compound	case	method	remark	result
glassy Hf33.33O66.67	Ga_Hf center, site average	HSE06 hybrid DFT	this method missed its lab check; a learned potential made the glass	vertical level above valence band (charge -3 to -2) 2.20 eV; vertical level below conduction band (charge -3 to -2) 3.42 eV
glassy Si40N40O20	Na_i center, site average	HSE06 hybrid DFT	this method missed its lab check in oxides; a learned potential made the glass; only 1 of 6 sites gave a value	vertical level above valence band (charge 0 to +1) -0.15 eV; vertical level below conduction band (charge 0 to +1) 4.38 eV
glassy Zr33.33O66.67	Ce_Zr center, site average	HSE06 hybrid DFT	this method missed its lab check; a learned potential made the glass	vertical level above valence band (charge 0 to -1) 4.19 eV; vertical level below conduction band (charge 0 to -1) 1.02 eV; vertical level above valence band (charge -1 to 0) 1.92 eV; vertical level below conduction band (charge -1 to 0) 3.28 eV
glassy Ta28.57O71.43	Fe_Ta center, site average	HSE06 hybrid DFT	this method missed its lab check; a learned potential made the glass; often inside a band	vertical level above valence band (charge -2 to -3) 4.77 eV; vertical level below conduction band (charge -2 to -3) 0.12 eV
amorphous MgAl2O4	Sb on Al's site, mean over sites	HSE06 hybrid DFT	this method missed its lab check; a learned potential made the glass; only 1 of 6 sites gave a value	vertical level above valence band (charge 0 to -1) 6.16 eV; vertical level below conduction band (charge 0 to -1) -0.81 eV
amorphous TiO2	Sn on Ti's site, mean over sites	HSE06 hybrid DFT	this method missed its lab check; a learned potential made the glass; only 2 of 6 sites gave a value	vertical level above valence band (charge -2 to -1) 2.36 eV; vertical level below conduction band (charge -2 to -1) 1.89 eV
glassy La18.18Si18.18O63.64	S_O center, site average	HSE06 hybrid DFT	this method missed its lab check; a learned potential made the glass	vertical level above valence band (charge +2 to +1) 5.10 eV; vertical level below conduction band (charge +2 to +1) 0.79 eV; vertical level above valence band (charge +1 to 0) 3.23 eV; vertical level below conduction band (charge +1 to 0) 2.59 eV; vertical level above valence band (charge -1 to 0) 4.04 eV; vertical level below conduction band (charge -1 to 0) 1.80 eV
glassy Al40O60	Si_O center, site average	HSE06 hybrid DFT	this method missed its lab check; a learned potential made the glass	vertical level above valence band (charge +1 to +2) 1.51 eV; vertical level below conduction band (charge +1 to +2) 3.95 eV; vertical level above valence band (charge +1 to 0) 4.98 eV; vertical level below conduction band (charge +1 to 0) 0.48 eV; vertical level above valence band (charge 0 to +1) 1.93 eV; vertical level below conduction band (charge 0 to +1) 3.53 eV
glassy Al50N50	Ag_i center, site average	HSE06 hybrid DFT	this method missed its lab check in oxides; a learned potential made the glass; only 2 of 6 sites gave a value	vertical level above valence band (charge +3 to +2) 0.87 eV; vertical level below conduction band (charge +3 to +2) 2.58 eV; vertical level above valence band (charge +2 to +3) -0.82 eV; vertical level below conduction band (charge +2 to +3) 4.30 eV
glassy Al42.86N14.29O42.86	C_N center, site average	HSE06 hybrid DFT	this method missed its lab check in oxides; a learned potential made the glass	vertical level above valence band (charge +2 to +1) 2.83 eV; vertical level below conduction band (charge +2 to +1) 1.74 eV; vertical level above valence band (charge 0 to -1) 3.54 eV; vertical level below conduction band (charge 0 to -1) 1.03 eV; vertical level above valence band (charge -1 to 0) 0.77 eV; vertical level below conduction band (charge -1 to 0) 3.80 eV
glassy Si42.86N57.14	Mg_i center, site average	HSE06 hybrid DFT	this method missed its lab check in oxides; a learned potential made the glass; only 1 of 6 sites gave a value	vertical level above valence band (charge +1 to +2) 0.08 eV; vertical level below conduction band (charge +1 to +2) 4.40 eV; vertical level above valence band (charge +1 to 0) 3.41 eV; vertical level below conduction band (charge +1 to 0) 1.07 eV; vertical level above valence band (charge 0 to +1) 0.87 eV; vertical level below conduction band (charge 0 to +1) 3.23 eV
amorphous LaAlO3	interstitial N, mean over sites	HSE06 hybrid DFT	this method missed its lab check; a learned potential made the glass	vertical level above valence band (charge 0 to +1) 0.51 eV; vertical level below conduction band (charge 0 to +1) 4.76 eV; vertical level above valence band (charge 0 to -1) 4.50 eV; vertical level below conduction band (charge 0 to -1) 0.76 eV; vertical level above valence band (charge -1 to 0) 0.76 eV; vertical level below conduction band (charge -1 to 0) 4.51 eV
amorphous ZrSiO4	N on O's site, mean over sites	HSE06 hybrid DFT	this method missed its lab check; a learned potential made the glass	vertical level above valence band (charge 0 to +1) 0.09 eV; vertical level below conduction band (charge 0 to +1) 5.42 eV; vertical level above valence band (charge 0 to -1) 3.66 eV; vertical level below conduction band (charge 0 to -1) 1.91 eV; vertical level above valence band (charge -1 to 0) 0.83 eV; vertical level below conduction band (charge -1 to 0) 4.74 eV
glassy Hf18.18Si18.18N18.18O45.45	C_i center, site average	HSE06 hybrid DFT	this method missed its lab check in oxides; a learned potential made the glass	vertical level above valence band (charge +3 to +2) 2.83 eV; vertical level below conduction band (charge +3 to +2) 1.63 eV; vertical level above valence band (charge +2 to +1) 3.58 eV; vertical level below conduction band (charge +2 to +1) 0.82 eV; vertical level above valence band (charge +1 to +2) 0.80 eV; vertical level below conduction band (charge +1 to +2) 3.58 eV
glassy Si33.33O66.67	Ni_i center, site average	HSE06 hybrid DFT	this method missed its lab check; a learned potential made the glass; HSE06 spreads holes too much in silica	vertical level above valence band (charge 0 to +1) 2.71 eV; vertical level below conduction band (charge 0 to +1) 4.78 eV
glassy Ga40O60	F_O center, site average	HSE06 hybrid DFT	this method missed its lab check; a learned potential made the glass; only 2 of 6 sites gave a value	vertical level above valence band (charge 0 to +1) 2.14 eV; vertical level below conduction band (charge 0 to +1) 1.68 eV
amorphous TeO2	interstitial O, mean over sites	HSE06 hybrid DFT	this method missed its lab check; a learned potential made the glass; only 2 of 6 sites gave a value	vertical level above valence band (charge -2 to -1) 0.10 eV; vertical level below conduction band (charge -2 to -1) 3.84 eV